thortveitite (Sc2Si2O7) by DFT-r2SCAN → electron effective mass along b 1.8 mₑ, me* (8° from a*) 2.2 mₑ, effective mass mn* for electrons 8° away from the c axis 2.7 mₑ